DFT results

r2SCAN+rVV10 predicts that C$_{20}$H$_{22}$N$_2$O$_{10}$ (P$\bar{1}$) has a bulk over shear modulus of 2.27, a longitudinal sound speed of 4.13 km/s, a transverse sound speed of 2.18 km/s, a mean sound speed of 2.43 km/s, a Debye temperature of 355 K and a minimum lattice thermal conductivity of 1.1 W/(m K).
r²SCAN predicts that YNi2Zn (P63/mmc) has a states at the Fermi level of 0.54 per eV per atom.
r2SCAN+U shifted to the HSE06 gap gives NaPbFeO4 (Pmc21) a refractive index at 589 nm (along a) of 2.37, a refractive index at 589 nm (along b) of 2.41 and a refractive index at 589 nm (along c) of 2.35.
r²SCAN predicts that NaNbO2 (P-6m2) has a formation energy of -2.45 eV/atom.
r²SCAN predicts that RbLaO$_2$ (R$\bar{3}$m) has an electrons per atom (filled shells, O 2p) of 4.9 and a band centre from the valence band top (filled shells, O 2p) of -0.85 eV.
HSE06 gives NbAsS (Immm) (keeping the NbPS lattice) a calculated band gap of 0.00 eV.
r2SCAN+rVV10 with HSE06 band edges gives a hexagonal NbN (10$\bar{1}$0) contact to tetragonal InPS$_4$ (100) (remark: this method failed a lab check: a barrier's change between two metals on one substrate) an electron barrier of 1.34 eV and a hole barrier of 2.12 eV.
HSE06 predicts that AuSb$_2$Xe$_2$F$_{12}$ (P$\bar{1}$) has a sizes of the largest moments within atomic spheres (Au) of 0.52 μB.
HSE06 predicts that In3Al3PSb5 (P3m1) has a calculated band gap of 0.21 eV.
r²SCAN gives ZrSnO$_4$ (Cmmm) an electronic permittivity of 4.32, an ionic permittivity of 14.1, a refractive index of 2.08, a birefringence of 0.148, a reflectance below the gap of 0.123 and an electronic polarisability of 9.42 Å³ per formula unit.
r²SCAN gives SrBiO2F (P21/m) a rms displacement along one axis at 0 K (Sr) of 0.041 Å, a rms displacement along one axis at 0 K (Bi) of 0.033 Å, a rms displacement along one axis at 0 K (O) of 0.062 Å and a rms displacement along one axis at 0 K (F) of 0.070 Å.
r2SCAN+rVV10 predicts that TcI$_2$F$_2$ (Immm) has a sizes of spin moments (with spin-orbit coupling, Tc) of 1.31 μB.
r²SCAN predicts that Ag$_2$Au$_8$In (C2/m) has an elastic constant (C11) of 165 GPa, an elastic constant (C12) of 93.0 GPa, an elastic constant (C13) of 109 GPa, an elastic constant (C22) of 166 GPa, an elastic constant (C23) of 107 GPa and an elastic constant (C33) of 160 GPa.
r²SCAN gives Cl substituting for O in Ra2FeTaO6 (Fm-3m) (1 in 24) (remark: not the ground state) a net spin moment of the cell of 19 μB.
SevenNet-l3i5 (machine-learned potential) predicts that CeZnGe (P6$_3$/mmc) has an elastic constant C44 of 33.49 GPa, a Poisson's ratio (Hill average) of 0.289, a longitudinal speed of sound in a polycrystal of 3.957 km/s, a transverse speed of sound in a polycrystal of 2.156 km/s and an elastic Debye temperature of 254.9 K.
r2SCAN+rVV10 gives RaUBr6 (Cc) a mean Bader basin volume (Ra) of 33.0 Å³, a mean Bader basin volume (U) of 20.1 Å³ and a mean Bader basin volume (Br) of 40.1 Å³.